tetragonal CaF2 (P42/mnm) | r2SCAN | magnetic moment: 0.00 μB per formula unit
trigonal CsLu4Ga3Hf2O15 (P3) | r2SCANh | total spin moment: 0.00 μB per formula unit